{"compound": "Hf12InAl3", "space_group": "P4/mmm", "method": "r²SCAN", "energy above hull [meV/atom]": 12, "cohesive energy [eV/atom]": 5.82, "states at Fermi level [per eV per atom]": 0.76, "unenhanced Sommerfeld coefficient [mJ/(mol K²)]": 28.8, "density [g/cm³]": 11.85, "formation energy with spin-orbit coupling [eV/atom]": -0.226}
{"compound": "spinel Cr₂LiO₄", "method": "r2SCAN+U", "energy above hull [meV/atom]": 30, "states at Fermi level [per eV per atom]": 0.59, "unenhanced Sommerfeld coefficient [mJ/(mol K²)]": 9.73, "density [g/cm³]": 4.21}
{"compound": "Al₂Au₂MgSr", "space_group": "P3̄m1", "method": "r²SCAN", "energy above hull [meV/atom]": 0.0, "cohesive energy [eV/atom]": 3.56, "states at Fermi level [per eV per atom]": 0.29, "unenhanced Sommerfeld coefficient [mJ/(mol K²)]": 4.14, "density [g/cm³]": 7.14, "formation energy with spin-orbit coupling [eV/atom]": -0.658}
{"compound": "Al₆LaPd₄", "space_group": "P6̄m2", "method": "r²SCAN", "energy above hull [meV/atom]": 29, "cohesive energy [eV/atom]": 4.63, "states at Fermi level [per eV per atom]": 0.38, "unenhanced Sommerfeld coefficient [mJ/(mol K²)]": 9.8, "density [g/cm³]": 6.42}
{"compound": "Ba₂Cu₃Ge₄In", "space_group": "P4̄m2", "method": "r²SCAN", "energy above hull [meV/atom]": 58, "cohesive energy [eV/atom]": 3.71, "states at Fermi level [per eV per atom]": 0.34, "unenhanced Sommerfeld coefficient [mJ/(mol K²)]": 8.1, "density [g/cm³]": 6.81}
{"compound": "Au₂GaInSr", "space_group": "P4/nmm", "method": "r²SCAN", "energy above hull [meV/atom]": 38, "cohesive energy [eV/atom]": 3.38, "states at Fermi level [per eV per atom]": 0.42, "unenhanced Sommerfeld coefficient [mJ/(mol K²)]": 4.95, "density [g/cm³]": 9.49, "formation energy with spin-orbit coupling [eV/atom]": -0.615}
{"compound": "Ag₄Au₄La₃", "space_group": "Immm", "method": "r²SCAN", "energy above hull [meV/atom]": 36, "cohesive energy [eV/atom]": 3.91, "states at Fermi level [per eV per atom]": 0.52, "unenhanced Sommerfeld coefficient [mJ/(mol K²)]": 13.5, "density [g/cm³]": 10.5, "formation energy with spin-orbit coupling [eV/atom]": -0.564}
{"compound": "MnZnGa", "space_group": "Cmcm", "method": "r²SCAN", "energy above hull [meV/atom]": 76, "cohesive energy [eV/atom]": 2.60, "states at Fermi level [per eV per atom]": 0.31, "unenhanced Sommerfeld coefficient [mJ/(mol K²)]": 2.19, "density [g/cm³]": 7.27}
{"compound": "BaGa₁₂Ge₄", "space_group": "Im3̄", "method": "r²SCAN", "energy above hull [meV/atom]": 114, "cohesive energy [eV/atom]": 3.07, "states at Fermi level [per eV per atom]": 0.34, "unenhanced Sommerfeld coefficient [mJ/(mol K²)]": 13.6, "density [g/cm³]": 5.87}
{"compound": "Ca6TaO8", "space_group": "Fm-3m", "method": "r²SCAN", "energy above hull [meV/atom]": 77, "cohesive energy [eV/atom]": 6.03, "states at Fermi level [per eV per atom]": 0.31, "unenhanced Sommerfeld coefficient [mJ/(mol K²)]": 10.9, "density [g/cm³]": 4.28, "formation energy with spin-orbit coupling [eV/atom]": -3.148}
{"compound": "CuIr₄La₂P₃", "space_group": "P4̄m2", "method": "r²SCAN", "energy above hull [meV/atom]": 49, "cohesive energy [eV/atom]": 6.01, "states at Fermi level [per eV per atom]": 0.31, "unenhanced Sommerfeld coefficient [mJ/(mol K²)]": 7.3, "density [g/cm³]": 11.77, "formation energy with spin-orbit coupling [eV/atom]": -0.958}
{"compound": "AlPd₂Sr", "space_group": "P6₃/mmc", "method": "r²SCAN", "energy above hull [meV/atom]": 23, "cohesive energy [eV/atom]": 4.17, "states at Fermi level [per eV per atom]": 0.42, "unenhanced Sommerfeld coefficient [mJ/(mol K²)]": 3.96, "density [g/cm³]": 6.18}
{"compound": "Na2Sr2Zn", "space_group": "I4/mmm", "method": "r²SCAN", "energy above hull [meV/atom]": 5, "cohesive energy [eV/atom]": 1.52, "states at Fermi level [per eV per atom]": 0.44, "unenhanced Sommerfeld coefficient [mJ/(mol K²)]": 5.25, "density [g/cm³]": 2.54}
{"compound": "AlPt₂Sr₂", "space_group": "C2/c", "method": "r²SCAN", "energy above hull [meV/atom]": 0.0, "cohesive energy [eV/atom]": 4.68, "states at Fermi level [per eV per atom]": 0.27, "unenhanced Sommerfeld coefficient [mJ/(mol K²)]": 3.15, "density [g/cm³]": 8.28, "formation energy with spin-orbit coupling [eV/atom]": -0.941}
{"compound": "HgInNa", "space_group": "P6̄m2", "method": "r²SCAN", "energy above hull [meV/atom]": 0.0, "cohesive energy [eV/atom]": 1.57, "states at Fermi level [per eV per atom]": 0.28, "unenhanced Sommerfeld coefficient [mJ/(mol K²)]": 2.01, "density [g/cm³]": 7.54, "formation energy with spin-orbit coupling [eV/atom]": -0.287}
{"compound": "YZrZn6", "space_group": "P-6m2", "method": "r²SCAN", "energy above hull [meV/atom]": 57, "cohesive energy [eV/atom]": 2.65, "states at Fermi level [per eV per atom]": 0.45, "unenhanced Sommerfeld coefficient [mJ/(mol K²)]": 8.56, "density [g/cm³]": 6.97}